Calculated properties

Formula	Symmetry	Functional	Volume of the conventional unit cell [Å³]	Number of formula units Z	Volume per atom [Å³]
orthorhombic Sc₃Si₅	Fdd2	r²SCAN	1087	8	16.99